DFT results

[hybrid DFT (HSE06)] Cs4BeAsP (R3m): unit cell volume (hexagonal axes) = 888.5 Å³, number of atoms in the cell = 21, volume per atom = 42.31 Å³
[hybrid DFT (HSE06)] LaScAg2Cd2As4 (P3m1): unit cell volume (20 atoms) = 453.8 Å³
[DFT (r2SCAN)] FeGa2Al6 (P-62m): unit-cell volume (Z = 1) = 138.9 Å³
[r²SCAN+rVV10] CrVTe4 (Pmn21): volume of the conventional unit cell (Z = 2) = 306.8 Å³